DFT results

formula; space group; functional; result; lab value
BaCdCo2O5; P4mm, #99; r2SCAN+U; "density 6.69 g/cm³; states at Fermi level 0.27 per eV per atom"; -
Ru2Y5; C2/c, #15; GGA-PBE; "density 5.87 g/cm³; energy above competing phases -7 meV/atom; cohesive energy 5.25 eV/atom; states at Fermi level 0.82 per eV per atom"; -
Li2O4Te; Cmmm, #65; r²SCAN; "density 4.36 g/cm³; energy above competing phases 66 meV/atom; cohesive energy 4.01 eV/atom"; Li2O4Te (tetragonal, distorted inverse spinel, P4122): density 4.48 g/cm³ (measured density)
N2Se2U3; R-3m, #166; GGA-PBE; "density 11.16 g/cm³; energy above competing phases 8 meV/atom; cohesive energy 6.27 eV/atom; states at Fermi level 1.61 per eV per atom"; -
KOH·2H2O; P4mm, #99; r2SCAN+rVV10; "density 1.96 g/cm³; energy above competing phases -5 meV/atom; cohesive energy 3.61 eV/atom"; -
S4Sn3Zn; R3m, #160; r2SCAN+rVV10; "density 4.45 g/cm³; cohesive energy 3.53 eV/atom"; -
Br2CuLi; I-42d, #122; r²SCAN; "density 4.03 g/cm³; energy above competing phases 30 meV/atom; cohesive energy 3.06 eV/atom"; -
LiTlCoS2; P21/c; r²SCAN; "density 5.34 g/cm³; energy above competing phases 33 meV/atom; cohesive energy 3.61 eV/atom"; -